First-principles data

rhombohedral Ga4Pt2RhBa (R-3m) / r2SCAN meta-GGA / ε_2^inter(0.5 eV) 26 / ε_2^inter(0.75 eV) 28 / ε_2^inter(1 eV) 34 / ε_2^inter(1.25 eV) 25 / ε_2^inter(1.5 eV) 17 / ε_2^inter(2 eV) 14
Sc6BiSb2Te3 (C2/m) / r²SCAN+rVV10 / ε_2^inter(0.5 eV) 8.3 / ε_2^inter(0.75 eV) 4.2 / ε_2^inter(1 eV) 5.1 / ε_2^inter(1.25 eV) 7.1 / ε_2^inter(1.5 eV) 7.9 / ε_2^inter(2 eV) 8.7
cubic Ni4Mg8B (Fd-3m) / r2SCAN meta-GGA / ε_2^inter(3 eV) 9.8 / ε_2^inter(5 eV) 3.4
Lu2MgGe2 (P4/mbm) / r2SCAN meta-GGA / ε_2^inter(0.5 eV) 17 / ε_2^inter(0.75 eV) 22 / ε_2^inter(1 eV) 20 / ε_2^inter(1.25 eV) 15 / ε_2^inter(1.5 eV) 16 / ε_2^inter(2 eV) 20
cubic Ga6Pd7Sc4 (Im-3m) / r2SCAN meta-GGA / ε_2^inter(3 eV) 10 / ε_2^inter(5 eV) 7.8
cubic SnCo4Sc (F-43m) / r2SCAN meta-GGA / ε_2^inter(0.5 eV) 31 / ε_2^inter(0.75 eV) 34 / ε_2^inter(1 eV) 31 / ε_2^inter(1.25 eV) 30 / ε_2^inter(1.5 eV) 37 / ε_2^inter(2 eV) 38
tetragonal SnIn2PtBa (I4mm) / r2SCAN meta-GGA / ε_2^inter(3 eV) 10 / ε_2^inter(5 eV) 6.1
hexagonal Rh3MnGe2 (P6_3/mmc) / r2SCAN meta-GGA / ε_2^inter(3 eV) 14 / ε_2^inter(5 eV) 8.3
monoclinic CuMg11Y (C2/m) / r2SCAN meta-GGA / ε_2^inter(0.5 eV) 120 / ε_2^inter(0.75 eV) 69 / ε_2^inter(1 eV) 48 / ε_2^inter(1.25 eV) 40 / ε_2^inter(1.5 eV) 35 / ε_2^inter(2 eV) 23
hexagonal Al6Sr5 (P-6m2) / r2SCAN meta-GGA / ε_2^inter(0.5 eV) 51 / ε_2^inter(0.75 eV) 34 / ε_2^inter(1 eV) 32 / ε_2^inter(1.25 eV) 23 / ε_2^inter(1.5 eV) 20 / ε_2^inter(2 eV) 17
tetragonal ZrYGe (P4/nmm) / r2SCAN meta-GGA / ε_2^inter(3 eV) 13 / ε_2^inter(5 eV) 8.5
orthorhombic Y3Se2S (Immm) / r2SCAN meta-GGA / ε_2^inter(0.5 eV) 27 / ε_2^inter(0.75 eV) 29 / ε_2^inter(1 eV) 21 / ε_2^inter(1.25 eV) 9.6 / ε_2^inter(1.5 eV) 6.3 / ε_2^inter(2 eV) 3.1
tetragonal Au8Pt4Ba (I4/mmm) / r2SCAN meta-GGA / ε_2^inter(3 eV) 11 / ε_2^inter(5 eV) 5.7
tetragonal ordered Zr0.5Ti0.5Ag2 (P4/mmm) / r2SCAN meta-GGA / ε_2^inter(0.5 eV) 29 / ε_2^inter(0.75 eV) 27 / ε_2^inter(1 eV) 36 / ε_2^inter(1.25 eV) 35 / ε_2^inter(1.5 eV) 29 / ε_2^inter(2 eV) 19
orthorhombic Sn6Cu6Sr (Immm) / r2SCAN meta-GGA / ε_2^inter(0.5 eV) 142 / ε_2^inter(0.75 eV) 76 / ε_2^inter(1 eV) 49 / ε_2^inter(1.25 eV) 46 / ε_2^inter(1.5 eV) 37 / ε_2^inter(2 eV) 27
tetragonal Tl2ScLi (P4/mmm) / r2SCAN meta-GGA / ε_2^inter(0.5 eV) 13 / ε_2^inter(0.75 eV) 18 / ε_2^inter(1 eV) 22 / ε_2^inter(1.25 eV) 25 / ε_2^inter(1.5 eV) 32 / ε_2^inter(2 eV) 25
rhombohedral CuRh2Y4 (R-3m) / r2SCAN meta-GGA / ε_2^inter(3 eV) 9.4 / ε_2^inter(5 eV) 9.0
hexagonal PdMnGe (P-62m) / r2SCAN meta-GGA / ε_2^inter(3 eV) 13 / ε_2^inter(5 eV) 8.1
monoclinic Ni8Si2B (C2/m) / r2SCAN meta-GGA / ε_2^inter(0.5 eV) 70 / ε_2^inter(0.75 eV) 50 / ε_2^inter(1 eV) 34 / ε_2^inter(1.25 eV) 28 / ε_2^inter(1.5 eV) 25 / ε_2^inter(2 eV) 18
ScAgBi2 (P4/mmm) / r2SCAN meta-GGA / ε_2^inter(3 eV) 12 / ε_2^inter(5 eV) 8.1
tetragonal PtIrSc2 (P4/mmm) / r2SCAN meta-GGA / ε_2^inter(3 eV) 5.7 / ε_2^inter(5 eV) 18
trigonal Zn6PdHf2 (P-3m1) / r2SCAN meta-GGA / ε_2^inter(0.5 eV) 111 / ε_2^inter(0.75 eV) 75 / ε_2^inter(1 eV) 48 / ε_2^inter(1.25 eV) 32 / ε_2^inter(1.5 eV) 23 / ε_2^inter(2 eV) 17
Zn2Ga3 (P-3m1) / r2SCAN meta-GGA / ε_2^inter(3 eV) 7.7 / ε_2^inter(5 eV) 1.9
orthorhombic Rh2NiLa2Si3 (Amm2) / r2SCAN meta-GGA / ε_2^inter(0.5 eV) 66 / ε_2^inter(0.75 eV) 36 / ε_2^inter(1 eV) 31 / ε_2^inter(1.25 eV) 26 / ε_2^inter(1.5 eV) 19 / ε_2^inter(2 eV) 15